Computed values

Formula	Symmetry	Method	Remark	Total spin moment per formula unit [μB]
trigonal CoFe2	P-3m1	vdW-DF2	-	6.82
orthorhombic CrGeO4	Cmmm	r²SCAN+U	-	2.00
monoclinic C2TeTm2	C2/c	DFT-r2SCAN	4f moments left out	0.00
tetragonal FeMnSc2Si2	P-4m2	revTPSS	another spin order may be lower	3.21
rhombohedral RuTe3V	R-3	DFT-r2SCAN	another spin order may be lower	1.78
L12 Rh3Th	-	LAK	-	0.00
trigonal Cu2SrTe2	P-3m1	r²SCAN+rVV10	-	0.00
tetragonal CsNb16Se8Si4Te8	P4/m	r²SCAN+rVV10	-	0.00
tetragonal CoO10Ta3Ti	P4_2nm	DFT-r2SCAN	-	0.00
cubic CoFe7	Fm-3m	PBEsol+SOC	doubtful; another spin order may be lower	3.17
tetragonal Ni2RbSe2	I4/mmm	DFT-r2SCAN	-	2.4
Ba3Fe2O7	P21/m	r²SCAN+U	-	0.00
GaHf3N2	P63/mmc	DFT-PBEsol	-	0.00
rhombohedral Ga2MgO4	R3m	DFT-r2SCAN	-	0.00
ferroelectric perovskite CdO3Ti	Pna2_1	DFT-r2SCAN	-	0.00
tetragonal Co2Fe3Pd	P4/mmm	DFT-PBE	another spin order may be lower	12.15